Calculated properties

formula  space group  expt.  functional  energy of formation [eV per atom]
MoW$_3$  Ama2  -  optB88-vdW  0.1
YAl$_3$C$_3$  R3m  -  r2SCAN+rVV10  -0.4
aluminum selenide  P2$_1$  Al2Se3 (phase not stated): formation enthalpy -542.7 kJ/mol, or -1.125 eV/atom (298 K)  HSEsol  -1.0
potassium peroxide  P$\bar{6}$2m  K2O2 (Cmce): formation enthalpy -494.1 kJ/mol (298.15 K)  r2SCAN+rVV10  -1.2
AgCu2Sb  P-6m2  -  r²SCAN  0.2
SnCdO$_2$  P2$_1$/m  -  PBE+D3(BJ)  -1.1
HgIF  P4/nmm  -  r2SCAN+rVV10  -0.9
La$_2$SbCl$_2$  P$\bar{3}$m1  -  r2SCAN+rVV10  -2.1
Zr$_6$Ti$_4$Sb$_7$  P$\bar{3}$1m  -  r²SCAN  -0.7
CaMg2Sb2  P-3m1  -  PET-MAD-S 1.6 (machine-learned potential)  -0.9
In$_2$HSe$_3$I  Cm  -  r2SCAN+rVV10  -0.5
PtThSe  P4/nmm  -  r²SCAN  -1.6